Task: estimate the r²SCAN result for La₈O₈Te₃Se (space group P4/mmm, no. 123) (T = 300 K).
Answer: lattice thermal conductivity κL of an individual 100 nm crystallite along the a axis 6.4 W/(m K), grain-interior phonon thermal conductivity parallel to b at 100 nm grain size 6.4 W/(m K) and phonon thermal conductivity in the c direction inside one 100 nm grain 1.4 W/(m K)

Task: estimate the HSE06 + spin-orbit coupling result for PdSe2 (space group C2/c).
Answer: thermopower S (undoped, T = 600 K) -244 uV/K and thermopower S (undoped, T = 900 K) -175 uV/K

Task: estimate the LDA result for LaRuZn (space group P-6m2, no. 187).
Answer: near-Fermi-level density of states (DOS, window half-width ≈ 0.2 eV) 0.629 states/eV per atom

Q: What does r2SCAN+U give for RbCrW₂O₈ (space group P-3m1, no. 164)?
A: The effective mass of electrons in the (001) plane is 2.2 m₀.

Q: What does r²SCAN give for Li₃Te₂ (space group C2, no. 5)?
A: The volume per atom is 24.7 Å3/atom.

Q: What does r2SCAN+rVV10 give for NaSr2InI6 (space group R3)?
A: The number of electrons in occupied 5s states per In atom is 2.0, the DOS-weighted average of E − E_VBM over occupied In 5s states is -2.50 eV, the number of electrons in occupied 5p states per In atom is 1.0, the number of electrons in occupied 5p states per I atom is 5.6 and the DOS-weighted average of E − E_VBM over occupied I 5p states is -1.93 eV.

Q: What does r²SCAN give for SrIr₂GeAs (space group I4mm, no. 107)?
A: The real part of the dielectric function at 633 nm is 5.5 and the imaginary part of the relative permittivity at 633 nm is 15.

Task: estimate the r²SCAN result for TiMnCo₂Ir₂In₂ (space group P-4m2, no. 115) (remark: metallic, and in good metals electrons carry most of the heat).
Answer: ratio of bulk modulus to shear modulus 2.54, vl 4.75 km s⁻¹, speed of sound (transverse waves) 2.41 km s⁻¹, average elastic wave velocity vm 2.70 km s⁻¹, Debye temperature θD 327 K and minimum lattice thermal conductivity 0.88 W/(m K)

Task: estimate the r²SCAN result for NpN (space group Fm-3m, no. 225) (remark: doubtful).
Answer: volume per atom 15.3 Å3/atom

Task: estimate the r²SCAN result for TaSn (space group P2₁3, no. 198).
Answer: formation energy 0.05 eV atom⁻¹

Q: What does r2SCAN+rVV10 give for La₂SnS₅ (space group Pbam, no. 55)?
A: The incompressibility is 82 GPa.

Task: estimate the r²SCAN result for ScTi₂In (space group Ama2, no. 40).
Answer: PDOS(EF) of scandium 3d orbitals per eV per atom of Sc 0.45, PDOS(EF) of titanium 3d orbitals per eV per atom of Ti 0.53, PDOS(EF) of indium 5s orbitals per eV per atom of In 0.006 and PDOS(EF) of indium 5p orbitals per eV per atom of In 0.089